Task: estimate the r2SCAN result for Ca2PbCl6 (P-6).
Answer: net moment per formula unit 0.00 μB

Task: estimate the r2SCAN result for La2Th (I4/mmm).
Answer: total spin moment 0.00 μB per formula unit

Task: estimate the r2SCAN result for ScAlSi2O7 (C2).
Answer: magnetic moment per formula unit 0.00 μB

Q: What does r2SCAN give for TiW3 (#123)?
A: The net magnetic moment is 0.00 μB per formula unit.

Q: What does r2SCAN+U give for helvite (Be3Mn4Si3O12S)?
A: The magnetic moment is 0.00 μB per formula unit.

Task: estimate the r2SCAN result for Ti4Cr4Si7 (#139).
Answer: magnetic moment 0.00 μB per formula unit

Q: What does HSE06 give for orthorhombic Ru2Ge3?
A: The magnetic moment is 0.00 μB per formula unit.

Q: What does PBEsol+SOC give for CoPd3 (P4/mmm)?
A: The net moment is 2.84 μB/formula unit.

Q: What does MS-PBEl give for ZrNbMn2 (Fm-3m)?
A: The net moment per formula unit is 0.23 μB.

Q: What does r2SCAN+rVV10 give for Sr3IrO6 (#14)?
A: The net moment per formula unit is 0.00 μB.

Task: estimate the r2SCAN result for PrRhO3 (Pnma) (remark: 4f moments left out).
Answer: total magnetic moment 0.00 μB/formula unit

Q: What does r2SCAN give for CsLu2F7 (Cmmm)?
A: The magnetic moment per formula unit is 0.00 μB.

Q: What does r2SCAN give for Lu4PuN5 (I4/mmm)?
A: The net magnetic moment is 0.00 μB per formula unit.

Q: What does PBE give for Fe5NiSnGe (Amm2) (remark: another spin order may be lower)?
A: The total spin moment is 11.63 μB/formula unit.

Task: estimate the WC result for MnSnSe3 (#146) (remark: another spin order may be lower).
Answer: net moment m per formula unit 3.50 μ_B

Task: estimate the r2SCAN+rVV10 result for ThNI (P4/nmm).
Answer: total spin moment 0.00 μB/formula unit